First-principles data

Crystal  Space group  Functional  Cell volume [Å³]  Number of formula units Z
ScICl3  C2/m  r2SCAN+rVV10  672.0  4